Computed values

crystal  space group  case  theory  PBEsol harmonic phonon heat capacity CV at 298 K [J/(mol K)]
AlAuHf  No. 186  element: Au  PBEsol, harmonic, at constant volume  69.9